Simulation summary

CoNiZnGa5 [Pmn21], (111) surface / r2SCAN meta-GGA / H2 adsorption energy ΔE_ads in the molecular state from r2SCAN: -0.89 eV
Cu2InAlSe2S2 [C2] / r2SCAN meta-GGA / S quadrupolar coupling magnitude: 9.31 MHz / maximum sulfur nuclear quadrupole resonance (NQR) frequency: 5.11 MHz
ZnGaAlS4 [I-4] / r2SCAN meta-GGA (remark: signs depend on the cell's orientation) / SHG coefficient d14: 11.2 pm/V / SHG coefficient d31: -1.42 pm/V
BaHBr [P4/nmm] / r2SCAN+rVV10 / electron DOS effective mass: 0.53 m_0 / conduction band effective density of states N_c at 300 K: 9.7e+18 per cm³ / energy separation to the next conduction band: 1.06 eV / effective mass of holes: 1.1 m_0 / effective hole mass for density of states calculations: 1.4 m_0 / effective DOS N_v (T = 300 K): 4.2e+19 per cm³